Q: What does r2SCAN+rVV10 give for C10H8CaCuO11 [C2/c]?
A: The ρ_calc is 2.08 g/cm3.

Q: What does r2SCAN+rVV10 give for Li2Cu3 [P-1]?
A: The ρ_calc is 5.22 g/cm3, the energy relative to competing phases is 15 meV/atom, the cohesive energy (E_coh) is 3.12 eV per atom and the total density of states (TDOS) at EF is 0.30 per eV per atom.

Task: estimate the r²SCAN result for ordered Cs0.25Rb0.75Au [Pmm2].
Answer: ρ_calc 6.59 g/cm3, energy relative to competing phases 3 meV/atom and cohesive energy (E_coh) 2.40 eV per atom

Task: estimate the r²SCAN result for LiNb6N3S6 [P-31m].
Answer: ρ_calc 5.19 g/cm3, energy relative to competing phases 104 meV/atom, cohesive energy (E_coh) 5.78 eV per atom and total density of states (TDOS) at EF 0.28 per eV per atom